{"formula": "FeNiSe2", "sg": "Pnnm", "xc": "r2SCAN+SOC", "remark": "doubtful", "net moment [μB per atom]": 0.52}
{"formula": "α-calcium chromite", "case": "at 600 K", "xc": "r2SCAN+U", "frequency below which heat is carried in 100 nm grains (50%) [cm-1]": 118, "frequency below which heat is carried in 100 nm grains (90%) [cm-1]": 288}
{"formula": "Ca5TeSe4", "sg": "I4/m", "case": "at 300 K", "xc": "r2SCAN+rVV10", "lattice thermal conductivity (a) [W/(m K)]": 7.8, "lattice thermal conductivity (b) [W/(m K)]": 7.8, "lattice thermal conductivity (c) [W/(m K)]": 9.1}
{"formula": "MoPd6Cu", "sg": "P4/mmm", "xc": "r2SCAN", "width of hyperbolic range [eV]": 0.00, "mean interband ε2 from 800 to 2500 nm": 66}
{"formula": "trigonal SiO2(01-11) covered by ε-ZnO2H2(001)", "xc": "r2SCAN+rVV10 with HSE06 band edges", "valence offset (film less substrate) [eV]": 1.15, "conduction offset (film less substrate) [eV]": -1.79}
{"formula": "SrTiF6", "sg": "R-3m", "case": "-2.25% biaxial strain in the (0001) plane, other dimensions held", "xc": "SOGGA", "lowest optical phonon at the zone centre (negative if imaginary) [cm⁻¹]": -73.54, "mean electronic relative permittivity": 2.754, "long-wavelength refractive index (mean over directions)": 1.660, "birefringence (extraordinary less ordinary index)": 0.043}
{"formula": "EuAu3In3", "sg": "Pmmn", "xc": "r2SCAN", "field gradient Vzz (Eu) [×10²¹ V/m²]": -3.98, "field gradient's asymmetry (Eu)": 0.60, "quadrupole coupling size (Eu) [MHz]": 86.8, "highest NQR line (Eu) [MHz]": 24.6}
{"formula": "Cu2SnTe4", "sg": "I-42m", "xc": "r2SCAN+rVV10", "band centre from the Fermi level (filled shells, Te 5s) [eV]": -11.25, "electrons per atom (filled shells, Te 5p)": 4.4, "band centre from the Fermi level (filled shells, Te 5p) [eV]": -2.75}
{"formula": "C91H9 glass (ρ = 3.464 g/cm³)", "xc": "r2SCAN+rVV10", "remark": "a learned potential made the glass; the glass is under strong stress", "pressure [GPa]": 42.5}
{"formula": "K6MoP4", "sg": "P63mc", "xc": "r2SCAN+rVV10", "distance to the next valence band [eV]": 0.00}
{"formula": "InAl2C", "sg": "P63/mmc", "xc": "MACE-MPA-0 (machine-learned potential)", "remark": "without LO-TO splitting", "top optical phonon [cm⁻¹]": 454}
{"formula": "MgZn2CrN4", "sg": "Pmn21", "xc": "r2SCAN", "spontaneous polarisation [μC/cm²]": 136, "switching barrier upper bound [meV/atom]": 242, "polar well depth upper bound [meV/atom]": 242, "ideal switching field upper bound [MV/cm]": 42.6, "non-polar reference's energy above the crystal [meV/atom]": 242}
{"formula": "ilmenite-type LiAsO3", "sg": "R-3", "xc": "AFQMC on the volume (against r2SCAN)", "correction by AFQMC to the volume [%]": -0.7}
{"formula": "SnTeSe4", "sg": "P2/m", "xc": "HSE06 + spin-orbit coupling", "undoped Seebeck coefficient with scattering by density of states (300 K) [μV/K]": -362, "undoped Seebeck coefficient with scattering by density of states (600 K) [μV/K]": -217, "undoped Seebeck coefficient with scattering by density of states (900 K) [μV/K]": -164}
{"formula": "CaLaFeO4", "sg": "Cmc21", "case": "wavelength: 193", "xc": "HSE06", "refractive index at 193 nm on HSE06's bands": 2.12, "birefringence at 193 nm on HSE06's bands": 0.165}
{"formula": "C12H8O2S", "sg": "P21", "xc": "r2SCAN+rVV10", "hole mass (along b) [m_e]": 1.4, "hole mass (along a) [m_e]": 9.3}
{"formula": "C24H8O6", "sg": "P21/c", "xc": "r2SCAN+rVV10", "energy above hull [meV/atom]": 198, "cohesive energy [eV/atom]": 6.06, "density [g/cm³]": 1.78}
{"formula": "wurtzite ZnO", "sg": "P63mc", "case": "vacancy of O next to a vacancy of O", "xc": "r2SCAN", "binding energy (positive if they attract) (v_O(0) + v_O(+2) → v_O–v_O(+2)) [eV]": 0.26, "binding energy (positive if they attract) (v_O(0) + v_O(0) → v_O–v_O(0)) [eV]": -0.07}
{"formula": "MnCo2PdNi4", "sg": "P-4m2", "xc": "SevenNet-l3i5 (machine-learned potential)", "bulk modulus [GPa]": 194}
{"formula": "GeB4O7", "sg": "Pmn21", "xc": "HSE06", "net moment [μB per atom]": 0.00}
{"formula": "TbNiGeH2", "sg": "P63/mmc", "xc": "r2SCAN", "bulk modulus [GPa]": 116}
{"formula": "Au9Zn4", "sg": "I4/m", "xc": "r2SCAN", "interband ε2 (0.5 eV)": 94, "interband ε2 (0.75 eV)": 38, "interband ε2 (1 eV)": 19, "interband ε2 (1.25 eV)": 12, "interband ε2 (1.5 eV)": 8.2, "interband ε2 (2 eV)": 7.1}
{"formula": "CaMg2F6", "sg": "C2/m", "xc": "r2SCAN shifted to the HSE06 gap", "onset of direct absorption at 1 per μm [eV]": 9.44, "calculated onset above band gap [eV]": 0.09, "onset of direct absorption at 10 per μm [eV]": 10.02, "direct absorption at 589 nm [per μm]": 0.00, "efficiency of an ideal solar cell 0.5 μm thick by direct absorption [%]": 0.0}
{"formula": "LaNi2Ag3", "sg": "P6/mmm", "xc": "r2SCAN", "unscreened plasma energy of free electrons [eV]": 3.74, "least unscreened plasma energy over polarisations [eV]": 3.33, "lowest plasmon [eV]": 9.78, "plasmonic quality −ε1/ε2 at 633 nm": 0.48, "sunlight absorbed by an opaque piece [%]": 34, "daylight through a 10 nm film [%]": 29}
{"formula": "Cs2KUTe4", "sg": "P2/m", "xc": "r2SCAN+rVV10", "electron density of states mass [m_e]": 6.6, "effective density of conduction states at 300 K [per cm³]": 4.2e+20, "distance to the next conduction band of its spin [eV]": 0.06, "hole mass [m_e]": 1.2, "hole density of states mass [m_e]": 1.2, "effective density of valence states at 300 K [per cm³]": 3.1e+19}
{"formula": "orthorhombic ZrGe2(021)/hexagonal Zr5Al3C(10-10) interface", "xc": "r2SCAN+rVV10", "work of separation [J/m²]": 2.63, "shortest distance across [Å]": 2.34, "contact potential [eV]": 0.0139}
{"formula": "Ag2SiS3", "sg": "C2/c", "xc": "r2SCAN", "highest polar longitudinal frequency [cm-1]": 569}
{"formula": "ZnGa2Se2S2", "sg": "C2", "xc": "HSE06", "calculated band gap [eV]": 2.85}
{"formula": "non-crystalline Co73Hf20Zr7", "xc": "r2SCAN", "remark": "a learned potential made the glass", "harmonic heat capacity (100 K) [J/(g K)]": 0.183, "harmonic heat capacity (150 K) [J/(g K)]": 0.232, "harmonic heat capacity (200 K) [J/(g K)]": 0.255, "harmonic heat capacity (250 K) [J/(g K)]": 0.267, "harmonic heat capacity (300 K) [J/(g K)]": 0.275, "harmonic heat capacity (400 K) [J/(g K)]": 0.282}
{"formula": "Ca3Ga3TaSi2O14", "sg": "P321", "xc": "Boltzmann equation in r2SCAN", "mean width of the phonons, as a share of their frequency, in r2SCAN at 300 K [%]": 13.4}
{"formula": "TiRhIrCu", "sg": "F-43m", "case": "193Ir nuclear gamma resonance (NGR) spectrum", "xc": "r2SCAN", "isomer shift against Ir metal (Ir) [mm/s]": 0.53, "quadrupole splitting (Ir) [mm/s]": 0.00}
{"formula": "Al2Te5", "sg": "I4/m", "xc": "r2SCAN+rVV10", "rms displacement along one axis at 0 K (Al) [Å]": 0.055, "rms displacement along one axis at 0 K (Te) [Å]": 0.042}